Simulation summary

compound  theory  volumetric mass density [g/cc]  Young's modulus of elasticity [GPa]  average coordination number  avg. bond length [Å]  energy of formation ΔEf [eV per atom]
a-Sb17Te83 (at.%)  r2SCAN+rVV10  5.822  20.294  2.494  2.892  0.074